{"formula": "SbSiTe2Ti2", "sg": "P-4m2", "case": "at the lattice parameters of Ti2SiAsTe2", "xc": "rVV10", "average DOS within approximately ±0.2 eV of the Fermi level [states/eV per atom]": 0.458, "GH [GPa]": 36.58, "E_VRH [GPa]": 92.97, "elastic stiffness constant C11 [GPa]": 183.3, "elastic stiffness constant C12 [GPa]": 83.55, "elastic stiffness constant C13 [GPa]": 33.75}
{"formula": "C10H12CuN8O", "sg": "P-1", "xc": "r2SCAN+rVV10", "copper electric field gradient (Vzz) [×10²¹ V/m²]": -11.3, "EFG asymmetry parameter η at the Cu site": 0.64, "magnitude of CQ(Cu) [MHz]": 60.2, "max. NQR freq. (Cu) [MHz]": 32.1, "oxygen electric field gradient (Vzz) [×10²¹ V/m²]": -14.2, "EFG asymmetry parameter η at the O site": 0.67}
{"formula": "Cl6HgK2Sr", "sg": "R3", "xc": "r2SCAN+rVV10 shifted to the HSE06 gap", "long-wavelength index of refraction": 1.70, "electronic dielectric constant": 2.87, "real refractive index (589 nm)": 1.73, "long-wavelength refractive-index anisotropy": 0.015, "Δn at 589 nm": 0.016, "Abbe coefficient": 31}
{"formula": "half-Heusler AuScSn", "case": "neutral scandium monovacancy, under scandium-rich conditions", "xc": "r²SCAN", "energy of formation with atoms fixed at their unrelaxed positions [eV]": 3.37}
{"formula": "Au8SbZn2", "sg": "C2/m", "xc": "r²SCAN", "reflectance at 450 nm [%]": 68, "reflectance at 550 nm [%]": 71, "reflectance at 633 nm [%]": 73, "reflectance at 650 nm [%]": 73}
{"formula": "K3O4Rh", "sg": "P-1", "xc": "r²SCAN", "V/N [Å³/atom]": 17.0}
{"formula": "Cu2Rb2S4Ti", "sg": "P4_2/mcm", "case": "fluorine atom occupying a sulfur lattice site, in the growth limit that most favours this defect", "xc": "r2SCAN with HSE06 band edges", "remark": "further charges may be stable", "defect formation energy with EF halfway between the VBM and CBM [eV]": 1.29}
{"formula": "amorphous 84.4HfO2–9.8Nb2O5–5.8La2O3 (mol%)", "xc": "r2SCAN+rVV10", "remark": "a learned potential made the glass", "harmonic specific heat at 500 K [J/g·K]": 0.352, "harmonic specific heat at 600 K [J/g·K]": 0.363}